CrB-type yttrium monosilicide in Cmcm, no. 63 by r2SCAN -> electron phonon coupling lambda 0.26, three lowest branches share of lambda 34 %, superconducting temperature 0.00 K, superconducting temperature anisotropic 0.00 K, Sommerfeld coefficient with phonon enhancement 2.8 mJ/(K² mol of formula units), states of both spins at Fermi level 0.47 per eV per atom
TaW7 in P4/mmm by r2SCAN -> electron phonon coupling lambda 0.18, three lowest branches share of lambda 14 %, superconducting temperature 0.00 K, superconducting temperature anisotropic 0.00 K, Sommerfeld coefficient with phonon enhancement 6.8 mJ/(K² mol of formula units), states of both spins at Fermi level 0.31 per eV per atom
rhombohedral Al7Cu2LaY2 in R-3m, no. 166 by r2SCAN -> electron phonon coupling lambda 0.29, three lowest branches share of lambda 14 %, superconducting temperature 0.00 K, superconducting temperature anisotropic 0.00 K, Sommerfeld coefficient with phonon enhancement 16 mJ/(K² mol of formula units), states of both spins at Fermi level 0.45 per eV per atom
TmNi4In in F-43m by r2SCAN -> electron phonon coupling lambda 0.24, three lowest branches share of lambda 19 %, superconducting temperature without 4f moments 0.00 K, superconducting temperature anisotropic without 4f moments 0.00 K, Sommerfeld coefficient with phonon enhancement 13 mJ/(K² mol of formula units), states of both spins at Fermi level 0.75 per eV per atom
LaPd2Al2 in P4/nmm by r2SCAN -> electron phonon coupling lambda 1.05, three lowest branches share of lambda 45 %, superconducting temperature 5.3 K, superconducting temperature anisotropic 5.3 K, superconducting temperature by McMillan's formula 5.3 K, superconducting temperature by Allen and Dynes formula 5.7 K
orthorhombic LiNb2O5 in Cmcm, no. 63 by r2SCAN -> electron phonon coupling lambda 0.24, three lowest branches share of lambda 7 %, superconducting temperature 0.00 K, superconducting temperature anisotropic 0.00 K, Sommerfeld coefficient with phonon enhancement 3.2 mJ/(K² mol of formula units), states of both spins at Fermi level 0.14 per eV per atom
BaZnGa6 in P4/mmm by r2SCAN -> electron phonon coupling lambda 0.47, three lowest branches share of lambda 24 %, superconducting temperature 0.60 K, superconducting temperature anisotropic 0.63 K, superconducting temperature by McMillan's formula 0.71 K, superconducting temperature by Allen and Dynes formula 0.73 K
Zr2NiP2 in P63/mmc by r2SCAN -> electron phonon coupling lambda 0.15, three lowest branches share of lambda 20 %, superconducting temperature 0.00 K, superconducting temperature anisotropic 0.00 K, Sommerfeld coefficient with phonon enhancement 2.0 mJ/(K² mol of formula units), states of both spins at Fermi level 0.15 per eV per atom
CoAl6Ge2 in P-62m by r2SCAN -> electron phonon coupling lambda 0.33, three lowest branches share of lambda 27 %, superconducting temperature 0.00 K, superconducting temperature anisotropic 0.11 K, Sommerfeld coefficient with phonon enhancement 4.8 mJ/(K² mol of formula units), states of both spins at Fermi level 0.17 per eV per atom
SrPdZn in Pnma by r2SCAN -> electron phonon coupling lambda 0.26, three lowest branches share of lambda 19 %, superconducting temperature 0.00 K, superconducting temperature anisotropic 0.00 K, Sommerfeld coefficient with phonon enhancement 3.3 mJ/(K² mol of formula units), states of both spins at Fermi level 0.37 per eV per atom
C15b Laves phase Cu4MgSn by r2SCAN -> electron phonon coupling lambda 0.15, three lowest branches share of lambda 35 %, superconducting temperature 0.00 K, superconducting temperature anisotropic 0.00 K, Sommerfeld coefficient with phonon enhancement 2.3 mJ/(K² mol of formula units), states of both spins at Fermi level 0.14 per eV per atom
L21 MgNi2Sn by r2SCAN -> electron phonon coupling lambda 0.33, three lowest branches share of lambda 54 %, superconducting temperature 0.00 K, superconducting temperature anisotropic 0.14 K, Sommerfeld coefficient with phonon enhancement 5.9 mJ/(K² mol of formula units), states of both spins at Fermi level 0.47 per eV per atom
tetragonal CaZn4 in I4/mmm, no. 139 by r2SCAN -> electron phonon coupling lambda 0.57, three lowest branches share of lambda 46 %, superconducting temperature 1.3 K, superconducting temperature anisotropic 1.4 K, superconducting temperature by McMillan's formula 1.6 K, superconducting temperature by Allen and Dynes formula 1.6 K
hexagonal Ni2P (dinickel phosphide) in P-62m, no. 189 by r2SCAN -> electron phonon coupling lambda 0.49, three lowest branches share of lambda 36 %, superconducting temperature 0.99 K, superconducting temperature anisotropic 1.1 K, superconducting temperature by McMillan's formula 1.2 K, superconducting temperature by Allen and Dynes formula 1.2 K
orthorhombic RuN2 (ruthenium dinitride) in Pnnm, no. 58 by r2SCAN -> electron phonon coupling lambda 0.60, three lowest branches share of lambda 32 %, superconducting temperature 5.5 K, superconducting temperature anisotropic 5.4 K, superconducting temperature by McMillan's formula 6.4 K, superconducting temperature by Allen and Dynes formula 6.6 K